First-principles data

| compound | space group | method | bandwidth of hyperbolic dispersion [eV] | average interband ε₂ between 800 and 2500 nm |
|---|---|---|---|---|
| Sr2PtSn6 | P-3m1 | r2SCAN | 0.00 | 40 |
| Zr4AuC2Sb | P-6m2 | r2SCAN | 0.00 | 42 |
| Nb3Ta3Ti | P21/m, monoclinic | r2SCAN | 0.00 | 35 |
| LaScAl | P4/nmm | r2SCAN | 0.00 | 38 |
| Ga3Zn6Ba2 | P-62m, hexagonal | r2SCAN | 0.00 | 42 |
| Cu3Ca2Ge2 | C2/m, monoclinic | r2SCAN | 0.00 | 26 |
| Hf3CN2 | Immm, orthorhombic | r2SCAN | 0.00 | 13 |
| PtMgCa | Pnma, orthorhombic | r2SCAN | 0.00 | 29 |
| Zn4AuIr3 | I4/mmm, tetragonal | r2SCAN | 0.00 | 29 |
| La4S3 | R-3m, rhombohedral | r2SCAN+rVV10 | 0.00 | 31 |
| Sn4PdIr3Ca2 | P-4m2, tetragonal | r2SCAN | 0.00 | 46 |
| Y6IrSe3S2 | C2/m | r2SCAN | 0.00 | 24 |
| Y2Ni3ZnGa4 | P-4m2 | r2SCAN | 0.00 | 34 |
| GaSc6S4 | Cmcm, orthorhombic | r2SCAN | 0.00 | 32 |
| Cu2PdMg8 | C2/m, monoclinic | r2SCAN | 0.00 | 40 |
| GaPt5Mg6 | Immm, orthorhombic | r2SCAN | 0.00 | 39 |